magnesium tetrachloroaluminate (space group C2/c) | r2SCAN+rVV10 | Mg phonon band center: 235 cm^-1 | Al phonon band center: 363 cm^-1 | Cl phonon band center: 178 cm^-1
BaCrSeO₆ (space group C2), (101̄) face, top layer O, then BaCrSeO₃ | DFT-r2SCAN | energy of filled surface states above the top of the valence band: 0.53 eV | direction-averaged surface stress (tensile positive): 0.4 N/m
CaAu₂Zn₃ (space group P6/mmm) | DFT-r2SCAN | shear modulus G: 36.0 GPa | Young's modulus: 95.5 GPa | ν: 0.32 | mass per unit volume: 9.52 g cm⁻³ | modulus of hydrostatic compression: 88.5 GPa | universal anisotropy index (5G_V/G_R + K_V/K_R − 6): 0.16
LaMnSbO6 (space group P312), at 600 K | r2SCAN+U | median mean free path Λ of thermal energy carriers: 12 nm | median group velocity of heat-carrying phonons: 2.9 km/s | median phonon lifetime (heat-carrying modes): 4.6 ps
Ti₂CTe₂ (space group P3̄m1) | r2SCAN+rVV10 | electronic DOS at the Fermi energy: 0.84 per eV per atom
PtV₂Te₆ (space group C2/m) | DFT (LDA) | DOS within ~0.2 eV of E_F: 0.714 states/eV per atom
Cu₈Ga (space group I4/mmm), with the lattice vectors of Pd₈Ga | r2SCAN+rVV10 | calculated energy gap: 0.00 eV
Co₃ZnGa₂ (space group P4/mmm), (100) face, top layer ZnGa₂, then 3 Co | DFT-r2SCAN | work function: 3.55 eV